First-principles data

[r²SCAN] Co3 Hf2 Ru1 (space group No. 166): mean Bader effective charge QB of Hf = 1.46 e, mean Bader effective charge QB of Co = -0.53 e, mean Bader effective charge QB of Ru = -1.31 e
[r²SCAN] Ga2 In1 La3 (space group No. 123): mean Bader effective charge QB of La = 1.20 e, mean Bader effective charge QB of In = -1.13 e, mean Bader effective charge QB of Ga = -1.23 e
[r²SCAN] Ba1 Ir1 P2 Ru1 (space group No. 119): mean Bader effective charge QB of Ba = 1.35 e, mean Bader effective charge QB of Ru = -0.02 e, mean Bader effective charge QB of Ir = -0.49 e, mean Bader effective charge QB of P = -0.42 e
[r2SCAN+rVV10] Rb2SiOSe2 (space group C2/m): mean Bader effective charge QB of Rb = 0.82 e, mean Bader effective charge QB of Si = 2.81 e, mean Bader effective charge QB of O = -1.69 e, mean Bader effective charge QB of Se = -1.38 e
[r²SCAN] YSc2IrO8 (space group Cmmm): mean Bader effective charge QB of Y = 2.27 e, mean Bader effective charge QB of Sc = 2.11 e, mean Bader effective charge QB of Ir = 2.47 e, mean Bader effective charge QB of O = -1.12 e
[r²SCAN] Mg1 O6 Ta1 V1 (space group No. 102): mean Bader effective charge QB of Mg = 1.77 e, mean Bader effective charge QB of Ta = 3.04 e, mean Bader effective charge QB of V = 2.43 e, mean Bader effective charge QB of O = -1.20 e
[r2SCAN+rVV10] Mn1 Pt3 Se8 (space group No. 166): mean Bader effective charge QB of Mn = 1.15 e, mean Bader effective charge QB of Pt = 0.19 e, mean Bader effective charge QB of Se = -0.22 e
[r2SCAN+rVV10] C16H20CoN14 (space group No. 2): mean Bader effective charge QB of Co = 1.34 e, mean Bader effective charge QB of C = 0.91 e, mean Bader effective charge QB of N = -1.33 e, mean Bader effective charge QB of H = 0.14 e
[r2SCAN+rVV10] H16 N4 O7 P2 (space group No. 15): mean Bader effective charge QB of N = -1.25 e, mean Bader effective charge QB of H = 0.51 e, mean Bader effective charge QB of P = 3.86 e, mean Bader effective charge QB of O = -1.56 e
[r²SCAN] In1 O3 Rb1 Sr1 (space group No. 63): mean Bader effective charge QB of Rb = 0.82 e, mean Bader effective charge QB of Sr = 1.56 e, mean Bader effective charge QB of In = 1.82 e, mean Bader effective charge QB of O = -1.40 e
[r2SCAN+rVV10] Fr2PoSe2 (space group Cmc21): mean Bader effective charge QB of Fr = 0.78 e, mean Bader effective charge QB of Po = 0.32 e, mean Bader effective charge QB of Se = -0.94 e
[r2SCAN+rVV10] C16H10S2 (space group P-1): mean Bader effective charge QB of C = -0.07 e, mean Bader effective charge QB of S = 0.07 e
[r2SCAN+U] Br6 K1 Mn1 Pu1 (space group No. 163): mean Bader effective charge QB of K = 0.87 e, mean Bader effective charge QB of Mn = 1.37 e, mean Bader effective charge QB of Pu = 1.96 e, mean Bader effective charge QB of Br = -0.70 e
[r2SCAN+rVV10] C4H6LiN3O6 (space group No. 2): mean Bader effective charge QB of Li = 0.91 e, mean Bader effective charge QB of C = 1.13 e, mean Bader effective charge QB of O = -1.26 e, mean Bader effective charge QB of N = -0.53 e, mean Bader effective charge QB of H = 0.62 e
[r²SCAN] pyrite-type ZnSe2: mean Bader effective charge QB of Zn = 0.88 e, mean Bader effective charge QB of Se = -0.44 e
[r²SCAN] Cu4 Pd1 Pt5 (space group No. 123): mean Bader effective charge QB of Pd = 0.13 e, mean Bader effective charge QB of Pt = -0.35 e, mean Bader effective charge QB of Cu = 0.41 e
[r2SCAN+rVV10] ordered GdI0.5Cl2.5 (space group No. 6): mean Bader effective charge QB of Gd = 2.08 e, mean Bader effective charge QB of I = -0.57 e, mean Bader effective charge QB of Cl = -0.72 e
[r²SCAN] In1 Pd7 Te2 (space group No. 139): mean Bader effective charge QB of Pd = -0.19 e, mean Bader effective charge QB of In = 0.84 e, mean Bader effective charge QB of Te = 0.25 e
[r²SCAN] Ni1 Sc1 Y1 (space group No. 11): mean Bader effective charge QB of Y = 1.34 e, mean Bader effective charge QB of Sc = 1.24 e, mean Bader effective charge QB of Ni = -2.58 e
[r²SCAN] Cu2 Pt2 Y1 (space group No. 139): mean Bader effective charge QB of Y = 1.87 e, mean Bader effective charge QB of Pt = -1.12 e, mean Bader effective charge QB of Cu = 0.18 e
[r²SCAN] As3 C3 Ta4 Zr2 (space group No. 15): mean Bader effective charge QB of Zr = 1.75 e, mean Bader effective charge QB of Ta = 1.61 e, mean Bader effective charge QB of C = -2.04 e, mean Bader effective charge QB of As = -1.27 e
[r2SCAN+U] CaNiPdO4 (space group Imma): mean Bader effective charge QB of Ca = 1.57 e, mean Bader effective charge QB of Ni = 1.31 e, mean Bader effective charge QB of Pd = 1.47 e, mean Bader effective charge QB of O = -1.09 e
[r²SCAN] Al1 Li1 Ni1 Ti1 (space group No. 216): mean Bader effective charge QB of Li = 0.81 e, mean Bader effective charge QB of Ti = 1.21 e, mean Bader effective charge QB of Ni = -2.84 e, mean Bader effective charge QB of Al = 0.82 e
[r²SCAN] Ce2 N2 Te1 (space group No. 139): mean Bader effective charge QB of Ce = 1.97 e, mean Bader effective charge QB of N = -1.43 e, mean Bader effective charge QB of Te = -1.09 e
[r²SCAN] Mg1 O5 Sn2 (space group No. 63): mean Bader effective charge QB of Mg = 1.77 e, mean Bader effective charge QB of Sn = 2.57 e, mean Bader effective charge QB of O = -1.38 e
[r2SCAN+U+rVV10] Br7 Cu2 K3 (space group No. 139): mean Bader effective charge QB of K = 0.86 e, mean Bader effective charge QB of Cu = 0.72 e, mean Bader effective charge QB of Br = -0.58 e
[r2SCAN+rVV10] Fr1 Rb1 Te2 (space group No. 62): mean Bader effective charge QB of Fr = 0.76 e, mean Bader effective charge QB of Rb = 0.79 e, mean Bader effective charge QB of Te = -0.77 e
[r²SCAN] LaRh3Ge2 (space group Imma): mean Bader effective charge QB of La = 1.60 e, mean Bader effective charge QB of Rh = -0.63 e, mean Bader effective charge QB of Ge = 0.14 e
[r²SCAN] Mo2 Sc1 W1 (space group No. 44): mean Bader effective charge QB of Sc = 1.37 e, mean Bader effective charge QB of W = -0.56 e, mean Bader effective charge QB of Mo = -0.40 e
[r²SCAN] CaPd2Al (space group P63/mmc): mean Bader effective charge QB of Ca = 1.41 e, mean Bader effective charge QB of Pd = -1.46 e, mean Bader effective charge QB of Al = 1.51 e
[r2SCAN+U] Cl6 Cs1 K1 Np1 (space group No. 163): mean Bader effective charge QB of Cs = 0.89 e, mean Bader effective charge QB of K = 0.90 e, mean Bader effective charge QB of Np = 2.36 e, mean Bader effective charge QB of Cl = -0.69 e
[r²SCAN] Ag1 Np2 O9 Rb3 (space group No. 164): mean Bader effective charge QB of Rb = 0.87 e, mean Bader effective charge QB of Ag = 0.81 e, mean Bader effective charge QB of Np = 2.87 e, mean Bader effective charge QB of O = -1.02 e